Simulation summary

Calculations on Lu2ZrP3 (I4/mmm) with HSE06 hybrid DFT yield a cell volume V (12 atoms) of 239.7 Å³.